First-principles data

Task: estimate the r2SCAN result for the (100) face of PdSbSe (space group P213).
Answer: r²SCAN adsorption energy of O 1.49 eV, OH adsorption energy (r2SCAN) 0.22 eV and E_ads(O) − E_ads(OH) (r²SCAN) 1.28 eV